Computed values

orthorhombic ScPt2Ge (space group Cmcm, orthorhombic) | r²SCAN | density of states at the Fermi energy 0.28 per eV per atom
tetragonal Zr4GaCo (space group I422, tetragonal) | MACE-MPA-0 (machine-learned potential) (remark: doubtful: the cell and its end members may not have kept one structure) | excess enthalpy over a mechanical mixture of I4/mcm Zr2Co and I4/mcm Zr2Ga 40.21 meV/atom